When ZrHfNb2N4 (P-6m2) is calculated with DFT-PBEsol, the elastic constant C33 is 599.4 GPa, the elastic constant C44 is 148.9 GPa, the Poisson's ratio (Hill average) is 0.259, the longitudinal speed of sound in a polycrystal is 7.427 km/s, the transverse speed of sound in a polycrystal is 4.236 km/s and the elastic Debye temperature is 630.7 K.